DFT results

AlTi3CN3 [Pm-3m]
functional: r2SCAN meta-GGA
magnetic moment: 0.00 μB per atom

FeSi31 [I-43m]
functional: r2SCAN meta-GGA
magnetic moment: 0.12 μB per atom

NiPd2F6 [P42/mnm]
functional: r2SCAN meta-GGA
magnetic moment: 0.00 μB per atom

La4CuFe3O12 [P-1]
functional: PBE+U
magnetic moment: 0.15 μB per atom

LiMn3O4 [Immm]
functional: r2SCAN meta-GGA
magnetic moment: 0.00 μB per atom

IrO(OH) [Pmn21]
functional: r2SCAN meta-GGA
magnetic moment: 0.00 μB per atom

TlSn2Br5 [I4/mcm]
functional: r2SCAN+rVV10
magnetic moment: 0.00 μB per atom

half-Heusler MgPtSn
functional: DFT (PBEsol)
magnetic moment: 0.00 μB per atom

CuGa [P6/mmm]
functional: r2SCAN meta-GGA
magnetic moment: 0.00 μB per atom

K2LiAlH3F3 [R3m]
functional: r2SCAN meta-GGA
magnetic moment: 0.00 μB per atom

Cs2ZnPdCl6 [Fm-3m]
functional: r2SCAN meta-GGA
magnetic moment: 0.00 μB per atom

CdSnP2 chalcopyrite
functional: r2SCAN+rVV10
magnetic moment: 0.00 μB per atom